1. WTaSe$_2$Te$_2$ (P3m1): N12-SX calculated band gap 0.00 eV
2. PaGaNaCl$_6$ (P$\bar{3}$1c): r2SCAN+rVV10 calculated band gap 1.29 eV
3. C$_4$H$_5$NO$_4$S (P$\bar{1}$), (100)-plane biaxial strain: +2%: HISS calculated band gap 5.40 eV
4. Pt$_2$MoW (Cmmm): HSE06 calculated band gap 0.00 eV
5. Sr$_2$GeS$_3$ (C2/c): GW (G₀W₀@HSE06) calculated band gap 3.46 eV
6. ZnGeSb$_2$ (R3m): M11-L calculated band gap 0.00 eV
7. orthoferrosilite (iron(II) metasilicate): r2SCAN+U calculated band gap 2.66 eV
8. GaKTe$_2$ (I$\bar{4}$2d): HSE06 calculated band gap 2.13 eV
9. LiSb$_3$O$_8$ (P2$_1$/c): GW (G₀W₀@r2SCAN) calculated band gap 3.64 eV
10. CsC$_2$N$_7$O$_6$ (P$\bar{1}$): HSE06 calculated band gap 3.87 eV
11. Mn$_8$WNb$_3$ (P3m1): r2SCAN calculated band gap 0.00 eV
12. Ga$_4$Ge$_9$P$_{10}$Te$_3$ (Pm$\bar{3}$): HSE06 calculated band gap 0.39 eV
13. InPO$_4$·H$_2$O (P$\bar{1}$): HSE06 calculated band gap 5.56 eV
14. RhMoTaTi(110) slab (F$\bar{4}$3m), d$_{slab}$ = 6.6 Å: HSEsol+SOC calculated band gap 0.00 eV
15. AlGaAs$_2$ (P2/m), at the lattice parameters of GaAlP$_2$: HSE06 calculated band gap 0.51 eV
16. InCd$_2$AgS$_4$ (Cm): r2SCAN+rVV10 calculated band gap 0.56 eV
17. Pt2Hg3Se2Te3 (C2/m): PBEsol calculated band gap 0.00 eV
18. Cu$_2$Sr$_2$O$_5$ (Ima2): HSE06 calculated band gap 0.00 eV
19. PtPd2Ag6 (C2/m), (100) surface, 12.7 Å film: HSE06 calculated band gap 0.00 eV
20. Sr$_3$K$_2$Si$_3$O$_{10}$ (C2/c): HSE06 calculated band gap 6.33 eV
21. CrUSe4 (P2/m): HSE06 calculated band gap 1.29 eV
22. CuCsSe (P6$_3$/mmc), at the lattice parameters of TlCuSe: PBEsol calculated band gap 0.77 eV
23. MoSnTi$_2$S$_8$ (Pmm2), at the lattice parameters of Ti$_2$VMoS$_8$: GFN1-xTB (tight binding) (remark: doubtful: it relaxed to a cell whose proportions differ from the given one's by over 8%) calculated band gap 0.00 eV
24. ZnCd$_2$S$_3$ (Imm2): GW (G₀W₀@r2SCAN) calculated band gap 2.58 eV
25. Mo$_3$NbZr$_2$ (R$\bar{3}$m): PBEsol calculated band gap 0.00 eV
26. MgZnIn2As2Se2 (Pm): CAM-B3LYP calculated band gap 3.56 eV
27. Ca$_3$SrPo$_4$ (Pm$\bar{3}$m): vdW-DF-cx calculated band gap 1.75 eV
28. Al$_8$HfC$_7$ (R$\bar{3}$m): HSE06 calculated band gap 0.53 eV
29. tricopper germanide (Cmcm): r2SCAN calculated band gap 0.00 eV
30. cesium calcium orthophosphate (P2$_1$/m): r2SCAN calculated band gap 5.70 eV
31. CuHP$_2$O$_6$ (C2/c): r2SCAN+rVV10 calculated band gap 2.33 eV
32. PbZn3Te4 (I-42m): rVV10 calculated band gap 0.26 eV